Computed values

Compound, Space group, Theory, Vibrational entropy at 50 K [J/(mol K)], Vibrational entropy at 100 K [J/(mol K)], Vibrational entropy at 200 K [J/(mol K)], Vibrational entropy at 298 K [J/(mol K)], Vibrational entropy at 600 K [J/(mol K)], Vibrational entropy at 1000 K [J/(mol K)]
BaIn2O4, Pnma, r²SCAN, 11.9, 44.1, 110.6, 165.2, 275.8, 362.6